Calculations on Mg2Au in P-62m with r2SCAN meta-GGA yield an absorptive part of the interband relative permittivity at 3 eV of 5.4 and an absorptive part of the interband relative permittivity at 5 eV of 2.0.

Calculations on tetragonal Sc2AuZn2 in I4mm with r2SCAN meta-GGA yield an absorptive part of the interband relative permittivity at 0.5 eV of 24, an absorptive part of the interband relative permittivity at 0.75 eV of 27, an absorptive part of the interband relative permittivity at 1 eV of 28, an absorptive part of the interband relative permittivity at 1.25 eV of 31, an absorptive part of the interband relative permittivity at 1.5 eV of 32 and an absorptive part of the interband relative permittivity at 2 eV of 23.

With r2SCAN meta-GGA, we obtain for trigonal NbWMo in P3m1 an absorptive part of the interband relative permittivity at 0.5 eV of 37, an absorptive part of the interband relative permittivity at 0.75 eV of 35, an absorptive part of the interband relative permittivity at 1 eV of 35, an absorptive part of the interband relative permittivity at 1.25 eV of 36, an absorptive part of the interband relative permittivity at 1.5 eV of 30 and an absorptive part of the interband relative permittivity at 2 eV of 24.

With r2SCAN meta-GGA, we obtain for Y3Mg2Pd3In in Amm2 an absorptive part of the interband relative permittivity at 0.5 eV of 94, an absorptive part of the interband relative permittivity at 0.75 eV of 53, an absorptive part of the interband relative permittivity at 1 eV of 35, an absorptive part of the interband relative permittivity at 1.25 eV of 22, an absorptive part of the interband relative permittivity at 1.5 eV of 15 and an absorptive part of the interband relative permittivity at 2 eV of 15.

With r2SCAN meta-GGA, we obtain for cubic MnPdCuGa in F-43m an absorptive part of the interband relative permittivity at 3 eV of 9.2 and an absorptive part of the interband relative permittivity at 5 eV of 8.3.

Calculations on TiAl3-type VPd3 with r2SCAN meta-GGA yield an absorptive part of the interband relative permittivity at 3 eV of 18 and an absorptive part of the interband relative permittivity at 5 eV of 5.4.

With r2SCAN meta-GGA, we obtain for monoclinic Sc5CO5 in C2/m an absorptive part of the interband relative permittivity at 3 eV of 3.3 and an absorptive part of the interband relative permittivity at 5 eV of 2.8.

Calculations on hexagonal CoIn in P6/mmm with r2SCAN meta-GGA yield an absorptive part of the interband relative permittivity at 3 eV of 9.4 and an absorptive part of the interband relative permittivity at 5 eV of 9.9.

With r2SCAN meta-GGA, we obtain for trigonal YCo2P2 in P-3m1 an absorptive part of the interband relative permittivity at 3 eV of 7.1 and an absorptive part of the interband relative permittivity at 5 eV of 9.6.

Calculations on trigonal La2Pd3PtSn2 in P3m1 with r2SCAN meta-GGA yield an absorptive part of the interband relative permittivity at 3 eV of 11 and an absorptive part of the interband relative permittivity at 5 eV of 8.5.

With r2SCAN meta-GGA, we obtain for MoP2 in Cmc21 an absorptive part of the interband relative permittivity at 3 eV of 17 and an absorptive part of the interband relative permittivity at 5 eV of 21.

With r2SCAN meta-GGA, we obtain for Sm5Si3C in P63/mcm an absorptive part of the interband relative permittivity at 0.5 eV of 28, an absorptive part of the interband relative permittivity at 0.75 eV of 26, an absorptive part of the interband relative permittivity at 1 eV of 30, an absorptive part of the interband relative permittivity at 1.25 eV of 17, an absorptive part of the interband relative permittivity at 1.5 eV of 16 and an absorptive part of the interband relative permittivity at 2 eV of 16.

With r2SCAN meta-GGA, we obtain for tetragonal Hf2Pd2Sn in P4/mbm an absorptive part of the interband relative permittivity at 3 eV of 17 and an absorptive part of the interband relative permittivity at 5 eV of 9.2.

Calculations on cubic LaAu2Sn in Fm-3m with r2SCAN meta-GGA yield an absorptive part of the interband relative permittivity at 0.5 eV of 49, an absorptive part of the interband relative permittivity at 0.75 eV of 44, an absorptive part of the interband relative permittivity at 1 eV of 44, an absorptive part of the interband relative permittivity at 1.25 eV of 37, an absorptive part of the interband relative permittivity at 1.5 eV of 16 and an absorptive part of the interband relative permittivity at 2 eV of 9.9.

Calculations on tetragonal Ba2Rh3PdSb4 in P-4m2 with r2SCAN meta-GGA yield an absorptive part of the interband relative permittivity at 0.5 eV of 60, an absorptive part of the interband relative permittivity at 0.75 eV of 42, an absorptive part of the interband relative permittivity at 1 eV of 30, an absorptive part of the interband relative permittivity at 1.25 eV of 22, an absorptive part of the interband relative permittivity at 1.5 eV of 12 and an absorptive part of the interband relative permittivity at 2 eV of 8.8.

With r2SCAN meta-GGA, we obtain for tetragonal HfNbZn6 in P4/mmm an absorptive part of the interband relative permittivity at 3 eV of 13 and an absorptive part of the interband relative permittivity at 5 eV of 14.

Calculations on monoclinic Sc3PdSi3 in C2/m with r2SCAN meta-GGA yield an absorptive part of the interband relative permittivity at 3 eV of 12 and an absorptive part of the interband relative permittivity at 5 eV of 10.

With r2SCAN meta-GGA, we obtain for orthorhombic NiRhGe in Pnma an absorptive part of the interband relative permittivity at 3 eV of 15 and an absorptive part of the interband relative permittivity at 5 eV of 8.2.

Calculations on orthorhombic Pt2ZnIn2 in Immm with r2SCAN meta-GGA yield an absorptive part of the interband relative permittivity at 3 eV of 9.9 and an absorptive part of the interband relative permittivity at 5 eV of 9.1.

Calculations on orthorhombic ScAgGa4 in Immm with r2SCAN meta-GGA yield an absorptive part of the interband relative permittivity at 3 eV of 18 and an absorptive part of the interband relative permittivity at 5 eV of 6.4.

With r2SCAN meta-GGA, we obtain for tetragonal HfPd6Te in P4/mmm an absorptive part of the interband relative permittivity at 0.5 eV of 56, an absorptive part of the interband relative permittivity at 0.75 eV of 32, an absorptive part of the interband relative permittivity at 1 eV of 22, an absorptive part of the interband relative permittivity at 1.25 eV of 23, an absorptive part of the interband relative permittivity at 1.5 eV of 18 and an absorptive part of the interband relative permittivity at 2 eV of 21.

Calculations on orthorhombic MgAg3Au2 in Cmmm with r2SCAN meta-GGA yield an absorptive part of the interband relative permittivity at 3 eV of 3.0 and an absorptive part of the interband relative permittivity at 5 eV of 4.1.

With r2SCAN meta-GGA, we obtain for orthorhombic Nb12SnSb3 in Pmmm an absorptive part of the interband relative permittivity at 0.5 eV of 83, an absorptive part of the interband relative permittivity at 0.75 eV of 56, an absorptive part of the interband relative permittivity at 1 eV of 41, an absorptive part of the interband relative permittivity at 1.25 eV of 40, an absorptive part of the interband relative permittivity at 1.5 eV of 39 and an absorptive part of the interband relative permittivity at 2 eV of 27.

Calculations on Sr3Sn4Bi in I4/mcm with r2SCAN meta-GGA yield an absorptive part of the interband relative permittivity at 3 eV of 12 and an absorptive part of the interband relative permittivity at 5 eV of 6.1.